Compound  Space group  Functional  Result
SrBaTi2O6  P4/mmm  AM05  cell volume V (10 atoms) 122.2 Å³
Ba1 Nb2 O8 Zr1  P-3m1, no. 164  MACE-MPA-0 (machine-learned potential)  cell volume V 228.1 Å³; number of formula units Z 1
alpha-MoB2  P6/mmm, no. 191  MS-PBEl  cell volume V 26.30 Å³; number of atoms in the cell 3; volume per atom 8.766 Å³
Ag1 K1 Te2 Zn1  I-4m2, no. 119  r2SCAN+rVV10  cell volume V 285.9 Å³; number of atoms in the cell 10
Nb1 V1  Pm-3m, no. 221  PET-OMAD-S (machine-learned potential)  cell volume V (2 atoms) 30.56 Å³
C49 HfSi2  Cmcm, no. 63  OFR2  cell volume V 193.1 Å³; number of atoms in the cell 12; volume per atom 16.09 Å³
B1 K1 O2  R-3c, no. 167  r2SCAN+rVV10  cell volume V (hexagonal axes) 992.2 Å³; number of atoms in the cell 72
Ag1 Pd2 V1  Cmmm, no. 65  GGA-PBEsol  cell volume V 116.8 Å³; number of atoms in the cell 8
Ag1 Al1 Ti2  P4/mmm, no. 123  LDA  cell volume V 61.83 Å³; number of formula units Z 1; volume per atom 15.46 Å³
Ca5S4Se  I4/mmm  SG4  cell volume V (20 atoms) 459.6 Å³
Ba5 O10 Si2 Sr1  Fmm2, no. 42  r²SCAN  cell volume V 1171 Å³; number of formula units Z 4
Co2 Er1 In1 Ni3  Pnma, no. 62  GGA-PBE  cell volume V (Z = 4) 399.0 Å³
MnCo3Ir12  P4/mmm  r²SCAN  cell volume V (16 atoms) 218.1 Å³
Ag1 Au2 Cu2 Ga2  C2/m, no. 12  PET-OMAD-S (machine-learned potential)  cell volume V 207.7 Å³; number of formula units Z 2
Co1 Ge1 O1 Se1  Pca21, no. 29  r²SCAN  cell volume V 299.2 Å³; number of formula units Z 4; volume per atom 18.70 Å³
Zr2SnC MAX phase  -  B3LYP  cell volume V 147.9 Å³; number of atoms in the cell 8
Ga4P3As  Cm  GGA-PBEsol  cell volume V 331.4 Å³; number of formula units Z 2
F2 Ga1 H4 Lu1  I4/mmm, no. 139  SevenNet-0 (machine-learned potential)  cell volume V (16 atoms) 232.4 Å³
Rb1 Rh1 Se2  R-3m, no. 166  r²SCAN  cell volume V (hexagonal axes, Z = 3) 289.3 Å³
Al2 Fe1 Ni3  P-3m1, no. 164  r²SCAN  cell volume V 69.78 Å³; number of formula units Z 1
Gd1 O6 Sr2 Ta1  P21/c, no. 14  r2SCAN+rVV10  cell volume V 284.4 Å³; number of formula units Z 2
In6WO12  R-3  GGA-PBE  cell volume V (hexagonal axes, 57 atoms) 728.5 Å³; volume per atom 12.78 Å³
Ag1 In1 S2  I4/mcm, no. 140  GGA-PBEsol  cell volume V (Z = 4) 318.9 Å³; volume per atom 19.93 Å³
Ti  P6/mmm  CHGNet 0.3.0 (machine-learned potential)  cell volume V (3 atoms) 52.14 Å³; volume per atom 17.38 Å³
TeSeO4  C2221  AM05  cell volume V (24 atoms) 349.2 Å³
Nb1 Re1 S4  P-6m2, no. 187  rev-vdW-DF2  cell volume V 110.2 Å³; number of formula units Z 1
V2S3  R-3c  GGA-PBEsol  cell volume V (hexagonal axes) 449.1 Å³; number of formula units Z 6; volume per atom 14.97 Å³
Hg6 S5 Se1  P-4m2, no. 115  Stillinger-Weber (force field)  cell volume V (12 atoms) 307.2 Å³; volume per atom 25.60 Å³
Ga1 Se1  Fm-3m, no. 225  PET-MAD-S 1.6 (machine-learned potential)  cell volume V 162.8 Å³; number of formula units Z 4
Na4Ti5O12  Cm  r²SCAN  cell volume V (Z = 2) 484.7 Å³; volume per atom 11.54 Å³
Ba2 O9 Pb1 Ti3  P3m1, no. 156  MACE-MPA-0 (machine-learned potential)  cell volume V 199.4 Å³; number of atoms in the cell 15
Co6 Mo1 Pt1  P4/mmm, no. 123  PET-OMat-S (machine-learned potential)  cell volume V (8 atoms) 94.21 Å³